Computed values

## cubic Ag2O in Pn-3m
CHGNet 0.3.0 (machine-learned potential) results
unit cell volume (Z = 2): 114.6 Å³

## Sc₃As₂S in P6₃/mmc
r²SCAN results
unit cell volume: 237.8 Å³
number of atoms in the cell: 12
volume per atom: 19.82 Å³

## rhombohedral In₂O₃
PBEsol results
unit cell volume (hexagonal axes): 382.5 Å³
number of atoms in the cell: 30

## B₂NP in R3m
HSE06 results
unit cell volume (hexagonal axes, 12 atoms): 104.1 Å³

## Zr2VCoCu2 in C2/m
AM05 results
unit cell volume (12 atoms): 174.4 Å³
volume per atom: 14.53 Å³

## TiCo₂IrSi₅ (titanium cobalt iridium silicide) in P3m1
SevenNet-0 (machine-learned potential) results
unit cell volume (Z = 1): 127.7 Å³

## CsBe4As3 in P4/mmm
PBEsol results
unit cell volume: 146.4 Å³
number of atoms in the cell: 8
volume per atom: 18.30 Å³

## Ca2PdPtAu2Al4 in Amm2
HSE06 results
unit cell volume: 395.1 Å³
number of formula units Z: 2

## Y8AsP3Sb4 in I4/mmm
HSE06 results
unit cell volume: 848.8 Å³
number of atoms in the cell: 32
volume per atom: 26.53 Å³

## Ti₃CN₂ in Fmmm
r²SCAN results
unit cell volume (24 atoms): 233.4 Å³

## Ga2InP2As in Pmm2
PBEsol results
unit cell volume: 271.6 Å³
number of atoms in the cell: 12
volume per atom: 22.64 Å³

## Co₃O₄ (cobalt oxide) in Pmma
r²SCAN results
unit cell volume (28 atoms): 260.4 Å³

## Ag2ZnFeF7 in Ima2
PBE+U results
unit cell volume (44 atoms): 623.5 Å³

## Pb₂TiO₆ (lead titanium oxide) in P4₂/mnm
r2SCAN+rVV10 results
unit cell volume: 227.7 Å³
number of atoms in the cell: 18
volume per atom: 12.65 Å³

## Se in I4/mmm
r2SCAN+D3(BJ) results
unit cell volume (4 atoms): 108.2 Å³
volume per atom: 27.04 Å³

## CrV₂Cl₆ (chromium vanadium chloride) in P1̄
r2SCAN+U+rVV10 results
unit cell volume: 196.7 Å³
number of formula units Z: 1

## AgAu₆Zn₆ intermetallic in P6/mmm
r²SCAN results
unit cell volume: 210.7 Å³
number of atoms in the cell: 13

## Pb3SSe2 in P-3m1
r²SCAN results
unit cell volume: 171.1 Å³
number of atoms in the cell: 6

## LiSc₂NbO₆ (lithium scandium niobium oxide) in R3
r²SCAN results
unit cell volume (hexagonal axes, 30 atoms): 340.8 Å³

## PtPdAuGa in P4mm
r2SCAN+SOC results
unit cell volume (Z = 1): 61.21 Å³

## In₂AlSbAs₂ in P3̄m1
BEEF-vdW results
unit cell volume (Z = 1): 145.6 Å³
volume per atom: 24.27 Å³

## Li₃TaSSe₃ in R3m
MACE-MPA-0+D3(BJ) (machine-learned potential) results
unit cell volume (hexagonal axes): 682.2 Å³
number of formula units Z: 3

## CeS (cerium sulfide) in Fm3̄m
PBE results
unit cell volume (8 atoms): 184.0 Å³
volume per atom: 23.00 Å³

## MgZnS2 in P4/mmm
r²SCAN results
unit cell volume: 67.45 Å³
number of atoms in the cell: 4
volume per atom: 16.86 Å³

## Mn4GeC2As in P-6m2
PET-OMat-S (machine-learned potential) results
unit cell volume (8 atoms): 91.12 Å³
volume per atom: 11.39 Å³

## LuPtP (lutetium platinum phosphide) in P6̄m2
r2SCAN+SOC results
unit cell volume (3 atoms): 54.28 Å³

## K₃OAt in Pm3̄m
r2SCAN+rVV10 results
unit cell volume (Z = 1): 148.9 Å³

## ThSnTe (thorium tin telluride) in I4/mmm
r2SCAN+rVV10 results
unit cell volume (Z = 4): 353.4 Å³
volume per atom: 29.45 Å³

## HfSnTe₄ (hafnium tin telluride) in P3m1
HSE06+D3(BJ) results
unit cell volume (6 atoms): 177.2 Å³

## Bi2Te2O7 in C2/m
LDA results
remark: doubtful: it relaxed to a cell whose proportions differ from the given one's by over 8%
unit cell volume (22 atoms): 334.5 Å³

## Nb₂CSe₂ in P3m1
r2SCAN+rVV10 results
unit cell volume (Z = 1): 86.35 Å³

## Rh₆PtAl intermetallic in C2/m
r²SCAN results
unit cell volume: 222.2 Å³
number of formula units Z: 2